| Formula | Symmetry | Theory | Remark | Result |
|---|---|---|---|---|
| VS2 | R-3m | rVV10 | - | cell volume (hexagonal axes) 162.1 Å³; number of atoms in the cell 9; volume per atom 18.01 Å³ |
| antifluorite Mg$_2$Ge | Fm$\bar{3}$m, #225 | PET-OMAD-S (machine-learned potential) | - | cell volume 257.1 Å³; number of formula units Z 4 |
| orthorhombic CaAuIn$_2$ | Cmcm, #63 | DFT-PBEsol | - | cell volume 369.2 Å³; number of formula units Z 4 |
| orthorhombic BaInSn | Pnma, #62 | DFT-r2SCAN | - | cell volume (Z = 4) 420.8 Å³ |
| orthorhombic Bi$_{24}$O$_{33}$(AsO$_4$)$_2$ | P222, #16 | DFT-r2SCAN | - | cell volume (67 atoms) 1089 Å³ |
| monoclinic ZrTiS$_6$ | Pm, #6 | DFT (LDA) | - | cell volume 147.9 Å³; number of atoms in the cell 8 |
| MgPbF6 | R-3 | optPBE-vdW | - | cell volume (hexagonal axes) 335.2 Å³; number of atoms in the cell 24; volume per atom 13.96 Å³ |
| Gd5O4(SeO3)2Cl3 | C2/m | DFT-r2SCAN | - | cell volume (Z = 2) 669.6 Å³; volume per atom 16.74 Å³ |
| cubic Au$_7$Ge | Fm$\bar{3}$m, #225 | DFT-PBEsol | - | cell volume 547.7 Å³; number of formula units Z 4; volume per atom 17.11 Å³ |
| tetragonal ScPdAu$_2$ | I4/mmm, #139 | DFT-r2SCAN | - | cell volume 136.1 Å³; number of atoms in the cell 8 |
| orthorhombic SrMnIrAs$_2$ | F222, #22 | DFT-PBEsol | - | cell volume (20 atoms) 384.8 Å³ |
| orthorhombic NiPd$_3$O$_6$ | Immm, #71 | r2SCAN+U | - | cell volume 433.2 Å³; number of atoms in the cell 40 |
| CdSc2SnO6 | P-6m2 | r2SCAN+D3(BJ)-ATM | - | cell volume 130.9 Å³; number of atoms in the cell 10 |
| rhombohedral RuBiFe$_2$O$_6$ | R3, #146 | DFT-PBEsol | doubtful | cell volume (hexagonal axes) 338.7 Å³; number of formula units Z 3 |
| monoclinic In$_2$SSe$_2$ | Cc, #9 | optB88-vdW | - | cell volume 587.8 Å³; number of formula units Z 4 |
| SrYScO4 | Pnma | DFT-r2SCAN | - | cell volume 381.4 Å³; number of atoms in the cell 28 |
| cubic ScPtCuTl | F$\bar{4}$3m, #216 | r2SCAN+SOC | - | cell volume 277.1 Å³; number of formula units Z 4 |
| UCoSb2 | P4/nmm | DFT-PBEsol | not the ground state | cell volume (8 atoms) 162.0 Å³; volume per atom 20.25 Å³ |
| tetragonal YTi$_2$AlC | P4/mmm, #123 | DFT (LDA) | - | cell volume (Z = 1) 81.96 Å³ |
| rhombohedral VSe$_2$ | R3m, #160 | rVV10 | - | cell volume (hexagonal axes, Z = 3) 188.3 Å³ |
| BaAg | Cmcm | DFT-r2SCAN | - | cell volume (Z = 4) 291.5 Å³ |
| rhombohedral SrThF$_6$ | R$\bar{3}$, #148 | PET-MAD-S 1.6 (machine-learned potential) | - | cell volume (hexagonal axes) 594.3 Å³; number of formula units Z 3 |
| hcp Zn | P6$_3$/mmc, #194 | DFT-PBEsol | - | cell volume (2 atoms) 28.40 Å³; volume per atom 14.20 Å³ |
| orthorhombic La$_2$PtCu$_3$ | Fmmm, #69 | DFT-r2SCAN | - | cell volume (48 atoms) 1012 Å³; volume per atom 21.08 Å³ |
| hexagonal LaSH | P$\bar{6}$m2, #187 | SCAN | - | cell volume (Z = 1) 54.88 Å³; volume per atom 18.29 Å³ |
| orthorhombic PdAg$_7$ | Pmm2, #25 | EAM (force field) | - | cell volume 134.8 Å³; number of formula units Z 1 |
| AgAuTl2Te8 | P-1 | PET-MAD-S 1.6 (machine-learned potential) | - | cell volume 380.3 Å³; number of atoms in the cell 12 |
| orthorhombic Sr$_3$ZrSn$_2$O$_9$ | Pmm2, #25 | MACE-MPA-0 (machine-learned potential) | - | cell volume (Z = 1) 212.8 Å³ |
| orthorhombic MgCdSe$_2$ | Pmc2$_1$, #26 | PET-OMAD-S (machine-learned potential) | - | cell volume 217.2 Å³; number of formula units Z 2 |
| trigonal BaSi$_2$ | P$\bar{3}$m1, #164 | DFT-r2SCAN | - | cell volume (Z = 1) 76.66 Å³; volume per atom 25.55 Å³ |
| tetragonal Ni$_2$CuAl$_4$ | I4/mmm, #139 | SevenNet-l3i5 (machine-learned potential) | - | cell volume 191.1 Å³; number of atoms in the cell 14 |
| cubic BaSrCaFeSe$_6$ | F$\bar{4}$3m, #216 | DFT-r2SCAN | - | cell volume 1099 Å³; number of atoms in the cell 40; volume per atom 27.46 Å³ |